First-principles data

| formula | symmetry | method | G [GPa] | Young's modulus E [GPa] |
|---|---|---|---|---|
| calcium ferrate(IV) (CaFeO3) | Pnma, #62 | r2SCAN | 90 | 230 |